{"compound": "BaMg2Bi2", "space_group": "P-3m1", "method": "r2SCAN+rVV10", "remark": "without LO-TO splitting", "maximum zone-center phonon frequency (no LO-TO splitting) [1/cm]": 233}
{"compound": "Sc₂RuMg₂ intermetallic", "space_group": "I4/mmm", "method": "GGA-PBEsol", "remark": "without LO-TO splitting", "maximum zone-center phonon frequency (no LO-TO splitting) [1/cm]": 298}
{"compound": "ordered MgS₀.₂Te₀.₈", "space_group": "R3m", "method": "r²SCAN", "remark": "without LO-TO splitting", "maximum zone-center phonon frequency (no LO-TO splitting) [1/cm]": 367}
{"compound": "silver bismuth fluoride (AgBi₄F₁₃)", "space_group": "I-4", "method": "r²SCAN", "remark": "without LO-TO splitting", "maximum zone-center phonon frequency (no LO-TO splitting) [1/cm]": 456}
{"compound": "BaHfN2O8", "space_group": "C2/m", "method": "GGA-PBEsol", "remark": "without LO-TO splitting", "maximum zone-center phonon frequency (no LO-TO splitting) [1/cm]": 1074}
{"compound": "CsCN₃", "space_group": "P-1", "method": "HSE", "remark": "without LO-TO splitting", "maximum zone-center phonon frequency (no LO-TO splitting) [1/cm]": 2209}
{"compound": "CoAsO4", "space_group": "C2/m", "system": "+1.2% biaxial strain in the (100) plane", "method": "HSE06+D3(BJ)", "remark": "without LO-TO splitting", "maximum zone-center phonon frequency (no LO-TO splitting) [1/cm]": 716}
{"compound": "hafnium molybdenum silicide (HfMoSi)", "space_group": "Pnma", "method": "r²SCAN", "remark": "without LO-TO splitting", "maximum zone-center phonon frequency (no LO-TO splitting) [1/cm]": 417}
{"compound": "rhenium nitride (Re₃N)", "space_group": "P-6m2", "method": "GGA-PBEsol", "remark": "doubtful; without LO-TO splitting", "maximum zone-center phonon frequency (no LO-TO splitting) [1/cm]": 533}
{"compound": "Sn₂Si₂CGe₃", "space_group": "Amm2", "system": "at 6 GPa", "method": "GGA-PBEsol", "remark": "without LO-TO splitting", "maximum zone-center phonon frequency (no LO-TO splitting) [1/cm]": 542}
{"compound": "rubidium sodium phosphide (RbNa₂P)", "space_group": "Pmmn", "system": "cell parameters taken from CsNa₂P", "method": "r²SCAN", "remark": "without LO-TO splitting", "maximum zone-center phonon frequency (no LO-TO splitting) [1/cm]": 225}
{"compound": "Sc₂NiAg intermetallic", "space_group": "Fm-3m", "method": "PET-OMat-S (machine-learned potential)", "remark": "without LO-TO splitting", "maximum zone-center phonon frequency (no LO-TO splitting) [1/cm]": 226}
{"compound": "ordered Cs₀.₄Li₀.₆I", "space_group": "C2/m", "method": "r2SCAN+rVV10", "remark": "without LO-TO splitting", "maximum zone-center phonon frequency (no LO-TO splitting) [1/cm]": 312}
{"compound": "ordered MoS₁.₅Se₀.₅", "space_group": "Pm", "method": "r2SCAN+rVV10", "remark": "without LO-TO splitting", "maximum zone-center phonon frequency (no LO-TO splitting) [1/cm]": 456}
{"compound": "β-tungsten monoboride", "space_group": "Cmcm", "system": "[010] axis strained uniaxially by +1.2%", "method": "PET-OMat-S (machine-learned potential)", "remark": "without LO-TO splitting", "maximum zone-center phonon frequency (no LO-TO splitting) [1/cm]": 635}
{"compound": "NaAsSe₂", "space_group": "R3m", "method": "PET-OMAD-S (machine-learned potential)", "remark": "without LO-TO splitting", "maximum zone-center phonon frequency (no LO-TO splitting) [1/cm]": 227}
{"compound": "ordered In₀.₂₅Ga₀.₇₅P₀.₇₅As₀.₂₅", "space_group": "R3m", "system": "(0001) biaxial strain, ε = -1%", "method": "GGA-PBEsol", "remark": "without LO-TO splitting", "maximum zone-center phonon frequency (no LO-TO splitting) [1/cm]": 365}
{"compound": "manganese aluminum germanide", "space_group": "Pnma", "method": "r²SCAN", "remark": "without LO-TO splitting", "maximum zone-center phonon frequency (no LO-TO splitting) [1/cm]": 334}
{"compound": "HfNbW2Si2", "space_group": "Amm2", "method": "MACE-MPA-0 (machine-learned potential)", "remark": "without LO-TO splitting", "maximum zone-center phonon frequency (no LO-TO splitting) [1/cm]": 354}
{"compound": "MoP2", "space_group": "C2/m", "system": "+1.5% biaxial strain in the (001) plane", "method": "r²SCAN", "remark": "without LO-TO splitting", "maximum zone-center phonon frequency (no LO-TO splitting) [1/cm]": 447}
{"compound": "Au5Ag", "space_group": "Cmmm", "system": "-1% uniaxial strain along [010]", "method": "PET-OMAD-S (machine-learned potential)", "remark": "without LO-TO splitting", "maximum zone-center phonon frequency (no LO-TO splitting) [1/cm]": 150}
{"compound": "Ca₂N₂Cl", "space_group": "C2/c", "method": "PET-MAD-S 1.6 (machine-learned potential)", "remark": "without LO-TO splitting", "maximum zone-center phonon frequency (no LO-TO splitting) [1/cm]": 1288}
{"compound": "indium cobalt bismuth antimonide (In₄Co₄BiSb₃)", "space_group": "P-43m", "method": "MACE-MPA-0 (machine-learned potential)", "remark": "without LO-TO splitting", "maximum zone-center phonon frequency (no LO-TO splitting) [1/cm]": 175}
{"compound": "ordered Ta₀.₇₅Nb₀.₂₅N", "space_group": "Pmm2", "method": "SevenNet-0 (machine-learned potential)", "remark": "without LO-TO splitting", "maximum zone-center phonon frequency (no LO-TO splitting) [1/cm]": 605}